First-principles data

With PET-OMAD-S (machine-learned potential), we obtain for Hg4Zn3Se2Te5 (space group R3m) (+2.4% biaxial strain in the (11-20) plane, other dimensions held) a lowest optical-branch frequency at the BZ center (negative for an imaginary mode) of 15.44 1/cm. With r2SCAN, we obtain for Hf2Pt3Zn2 (space group C2/m) a position of the reflectivity dip of 400 nm and a dip reflectance of 35 %. With r2SCAN, we obtain for Y$_{5}$RhPd$_{2}$ intermetallic (space group #55) an abs. cross section per particle volume (small sphere in water, 400–700 nm) of 22 μm²/μm³ and an abs. cross section per particle volume (small sphere in water, 700–1350 nm) of 6.0 μm²/μm³. Calculations on Li$_{2}$GeF$_{6}$ (space group #136) with r2SCAN yield a K/G of 1.68, a longitudinal elastic wave velocity (v$_{l}$) of 5.38 km/s, a transverse elastic wave velocity v$_{t}$ of 3.10 km/s, a mean sound velocity v$_{m}$ of 3.44 km/s, a Debye characteristic temperature of 473 K and a glass limit of κ$_{lat}$ of 1.4 W/(m K). Calculations on a film of rhombohedral Al$_{2}$O$_{3}$ (01$\bar{1}$2) on cubic BAs (110) with r²SCAN+rVV10 yield an ideal work of separation (W$_{sep}$) of 1.10 J/m2, a shortest interfacial contact distance of 1.50 angstrom and an interface dipole of -1.75 eV. With r²SCAN and r²SCAN+rVV10, we obtain for perovskite BaZrS$_{3}$ (space group #62) an ε$_{inf}$ of 8.26, a vibrational part of the static dielectric constant of 53.3, a n of 2.87, a birefringence δ of 0.023, a reflectance in the transparent region below the gap of 0.234 and a high-frequency polarizability α$_{∞}$ of 21.0 Å³ per formula unit. With r²SCAN+rVV10, we obtain for a film of cubic HoHg (110) on cubic InSb (110) a shortest interfacial contact distance of 2.84 angstrom and an interface dipole of -0.50 eV. With r²SCAN, with independent particles, we obtain for tantalum germanide (Ta$_{3}$Ge) (space group #62) an optical constant k of the film at 193 nm of 2.42, a n$_{film}$(193 nm) of 2.01 and a thickness for OD 3 at 193 nm of 43 nm.